Formula & Symmetry & Theory & Result \\
\hline
Pr2Zn7Al & P-4m2 & DFT-PBEsol & cell volume V (10 atoms) 184.7 Å³ \\
trigonal MgY₂Rh₃ & P3̄m1 & DFT-r2SCAN & cell volume V (12 atoms) 219.2 Å³; volume per atom 18.27 Å³ \\
monoclinic SrCaO₄ & P2/c & DFT (LDA) & cell volume V (12 atoms) 156.7 Å³; volume per atom 13.06 Å³ \\
orthorhombic YNiGa & Pnma & r2SCAN+rVV10 & cell volume V (Z = 4) 211.3 Å³ \\
W2ZnC & R-3m & DFT-PBEsol & cell volume V (hexagonal axes) 154.2 Å³; number of formula units Z 3 \\
beta-brass (CuZn) & Pm-3m & rVV10 & cell volume V (2 atoms) 26.42 Å³ \\
rhombohedral BaAsH & R3m & DFT-r2SCAN & cell volume V (hexagonal axes, Z = 3) 237.2 Å³; volume per atom 26.35 Å³ \\
A15 Nb & - & DFT-r2SCAN & cell volume V (8 atoms) 148.1 Å³ \\